Calculations on Cd4TeS2Se in Cm with r²SCAN yield a cell volume V of 457.3 Å³ and a number of formula units Z of 2.